DFT results

With DFT-PBE, we obtain for AsNbTa in P-3m1, no. 164 a net moment per formula unit of 0.00 μB.

With DFT-r2SCAN, we obtain for CrNb4O20SiV2 in P-4, no. 81 a net moment per formula unit of 0.00 μB.

With MS-B86bl, we obtain for Ge2HoNi2 in I4/mmm, no. 139 (remark: not the ground state) a net moment per formula unit of 4.0 μB.

Calculations on Cu4InMg4Sn3 in P-43m, no. 215 with DFT-r2SCAN yield a net moment per formula unit of 0.00 μB.

Calculations on CoCu10Pt in C2/m, no. 12 with DFT-r2SCAN (remark: another spin order may be lower) yield a net moment per formula unit of 1.80 μB.

With r²SCAN+U, we obtain for CuF6V in P21/c, no. 14 a net moment per formula unit of 0.00 μB.

With PBEsol+SOC, we obtain for CrMn3Ta2 in R-3m, no. 166 a net moment per formula unit of 2.39 μB.

Calculations on MnO3V in R-3, no. 148 with DFT-PBEsol (remark: other calculations of this phase find no net moment) yield a net moment per formula unit of 4.00 μB.

Calculations on strontium metasilicate in R-3m, no. 166 with DFT-r2SCAN yield a net moment per formula unit of 0.00 μB.

With DFT-PBEsol, we obtain for MnFeRhGe in F-43m (remark: another spin order may be lower) a net moment per formula unit of 4.04 μB.

Calculations on Cd16PdTe15 in I-43m, no. 217 with DFT-r2SCAN yield a net moment per formula unit of 0.00 μB.

Calculations on Pu2C3-type dithorium tricarbide with DFT-r2SCAN yield a net moment per formula unit of 0.00 μB.